Computed values

When cubic Co₄InSb₁₂ (Im-3) is calculated with DFT (r2SCAN), the bulk elastic modulus is 90 GPa.
When monoclinic SrAu₃Si₂ (C2/m) is calculated with DFT (r2SCAN), the V/N is 20.2 A^3/atom.
We ran DFT (r2SCAN) on tetragonal V₅Ru₂Fe (I4/mmm) and found that its heat of formation is -0.24 eV/atom.
We ran DFT (r2SCAN) on tetragonal ScZr₂Ga₉ (P4/mmm) and found that its scandium 3d occupation number per atom is 2.1, its band center ε_3d − E_F of occupied Sc states is -2.49 eV, its zirconium 4d occupation number per atom is 3.3, its band center ε_4d − E_F of occupied Zr states is -2.93 eV, its gallium 4s occupation number per atom is 1.1 and its band center ε_4s − E_F of occupied Ga states is -6.72 eV.
When orthorhombic FeCo₃Pd₃ (Imm2) (12 GPa) is calculated with DFT (r2SCAN) (remark: doubtful: the cell's symmetry or starting geometry may have kept it from a lower structure), the electronic DOS in a window of about ±0.2 eV centered on the Fermi energy is 0.640 states/eV per atom, the degree of spin polarisation around E_F is -61.32 % and the largest single-site spin moment (m_max) is 3.088 μB.
We ran Boltzmann equation in r2SCAN, with Y's mass set to 20 on orthorhombic yttrium chromite (Pnma) (temperature: 300, grain: 20, mass of: Y, mass: 20.0) and found that its average phonon linewidth-to-frequency ratio at room temperature from the r2SCAN Boltzmann transport equation with the mass of one element modified is 1.04 %, its coherence fraction κ_C/(κ_P + κ_C) at room temperature from r2SCAN BTE calculations with one element's mass modified is 5.03 %, its four-phonon scattering fraction for heat-carrying modes at room temperature from the Boltzmann transport equation with r2SCAN and an altered atomic mass for one element is 6.7 % and its phonon MFP at 50% κ_L accumulation at room temperature from the r2SCAN BTE with the atomic mass of one element modified is 33.5 nm.
We ran DFT (r2SCAN) on the (11-2) surface of BaMg2Si2O7 (C2/c) (ending in Ba over BaO and 4 O, from the bulk band edges) and found that its surface electron affinity is 0.88 eV.
When cubic K₃SbO₃ (P2₁3) is calculated with DFT (r2SCAN), the electron Fröhlich coupling constant is 6.30, the hole polaron coupling constant (Froehlich alpha) is 19.2 and the average longitudinal optical (LO) phonon energy is 36 meV.
When Ta3SBr4Cl3 (P3m1) is calculated with hybrid DFT (HSE06), the calculated smallest direct gap is 1.71 eV, the calculated E_g (with SOC) is 1.72 eV and the calculated minimum vertical band gap in the presence of SOC is 1.72 eV.
We ran rVV10 on monoclinic Ti₂NbSnS₈ (P2/m) and found that its bulk elastic modulus is 41 GPa.
When a H–H defect pair (Hᵢ–Hᵢ) in cadmium telluride is calculated with hybrid DFT (HSE06), the binding energy of the complex (positive means attraction) for Hᵢ (q = -1) + Hᵢ (q = +1) -> (Hᵢ–Hᵢ) (q = 0) is 2.67 eV.
We ran DFT (r2SCAN) on rhombohedral MnCo₄Ga₃ (R-3m) (-3.6% biaxial strain parallel to (0001)) (remark: without LO-TO splitting) and found that its highest optical phonon frequency at Γ is 319 cm⁻¹.